Calculations on the Ga vacancy in alpha-Ga2O3 with HSE06 yield a zero phonon line (electron capture at charge -2) of 2.65 eV, a relaxation energy (electron capture at charge -2) of 1.35 eV, a mean phonon energy (electron capture at charge -2) of 58 meV, a lower bound on the Huang Rhys factor (electron capture at charge -2) of 23.1, a classical barrier to nonradiative capture (electron capture at charge -2) of 0.32 eV and an emission peak if radiative (electron capture at charge -2) of 1.30 eV.

With r²SCAN with HSE06 band edges, we obtain for a substitutional Li impurity at the Zr site in t-O2Zr a zero phonon line (electron capture at charge +2) of 4.15 eV.

Calculations on Pr on Ag's site in AgGaGeS4 (space group I-4) with r²SCAN with HSE06 band edges yield a zero phonon line (hole capture at charge +1) of 1.81 eV, a relaxation energy (hole capture at charge +1) of 1.15 eV, a mean phonon energy (hole capture at charge +1) of 21 meV, a classical barrier to nonradiative capture (hole capture at charge +1) of 0.09 eV, an emission peak if radiative (hole capture at charge +1) of 0.66 eV and an emission width at 300 K (hole capture at charge +1) of 0.59 eV.

Calculations on a substitutional K impurity at the Ba site in BaIn2Se4 (space group Fddd) (site 8b at 0.12 0.12 0.62) with r²SCAN+rVV10 with HSE06 band edges (remark: further charges may be stable) yield a zero phonon line (electron capture at charge 0) of 2.25 eV, a relaxation energy (electron capture at charge 0) of 0.51 eV, a mean phonon energy (electron capture at charge 0) of 15 meV, a lower bound on the Huang Rhys factor (electron capture at charge 0) of 35.0, a classical barrier to nonradiative capture (electron capture at charge 0) of 1.48 eV and an emission peak if radiative (electron capture at charge 0) of 1.74 eV.